DFT results

UCo3C [Pm-3m] was studied in r2SCAN, where its unit-cell volume equals 62.25 Å³ and its number of formula units Z equals 1.
Within r2SCAN, Y2Ti2Si3 [#15] is found to have a unit-cell volume (140 atoms) of 2670 Å³ and a volume per atom of 19.07 Å³.
Within r2SCAN, Co7Ni [#187] is found to have a unit-cell volume of 84.91 Å³ and a number of atoms in the cell of 8.
Li3AlS3 [C2] was studied in r2SCAN+rVV10, where its unit-cell volume equals 498.1 Å³ and its number of formula units Z equals 4.
BaLiCdGa2 [#5] was studied in r2SCAN, where its unit-cell volume (Z = 2) equals 245.7 Å³.
Sr2ZrSnO6 [#12] was studied in PBEsol, where its unit-cell volume (20 atoms) equals 275.2 Å³.
Within PBEsol, TiAg2Al [Fm-3m] is found to have a unit-cell volume (Z = 4) of 257.8 Å³.
Y2NiPdSn [#44] was studied in PBEsol, where its unit-cell volume (Z = 2) equals 203.2 Å³.
rutile SnO2 was studied in r2SCAN+rVV10, where its unit-cell volume (Z = 2) equals 72.00 Å³ and its volume per atom equals 12.00 Å³.
Within MS2, Mg2NbN3 [#15] is found to have a unit-cell volume (24 atoms) of 292.1 Å³.
NiAg2CuIn2 [#156] was studied in r2SCAN, where its unit-cell volume equals 98.95 Å³ and its number of formula units Z equals 1.
Sr2W3O8 [#12] was studied in r2SCAN, where its unit-cell volume (Z = 2) equals 347.6 Å³.
HgGeNP [#187] was studied in rev-vdW-DF2, where its unit-cell volume (Z = 1) equals 76.87 Å³.
LaRu [#194] was studied in rSCAN, where its unit-cell volume equals 101.8 Å³ and its number of atoms in the cell equals 4.
zinc blende GaAs was studied in vdW-DF-cx, where its unit-cell volume equals 188.2 Å³ and its number of formula units Z equals 4.
CaI2 [#189] was studied in LDA, where its unit-cell volume (Z = 3) equals 286.2 Å³ and its volume per atom equals 31.80 Å³.